DFT results

1. Pd3Zr (L12, Zr richness 0.86): PBE (five facets) contribution of {100} facets to the total surface area 14.9 %, area fraction of the dominant facets 81.4 %, work-function spread across facets 285 meV, mean surface stress τ 2.11 N/m